Calculated properties

Q: What does r2SCAN+U give for Mn2O8WZr (space group #65)?
A: The Zr quadrupolar coupling magnitude is 31.9 MHz, the highest-frequency Zr NQR line is 9.55 MHz, the main component V_zz of the EFG tensor at W is 26.0 ×10²¹ V/m² and the asymmetry parameter η of the W EFG tensor is 0.29.

Task: estimate the DD-RSH-CAM with spin-orbit coupling result for AsS3Sb (space group #62).
Answer: computed lowest direct band-to-band transition energy minus band gap in DD-RSH-CAM 0.10 eV

Q: What does DFT (r2SCAN) give for NiSi2 (space group #225)?
A: The bulk modulus K is 163 GPa.

Task: estimate the DFT (r2SCAN) result for LaRhSbO6 (space group P312).
Answer: computed direct band gap 0.34 eV and bandgap calculated with spin–orbit coupling (SOC) 0.25 eV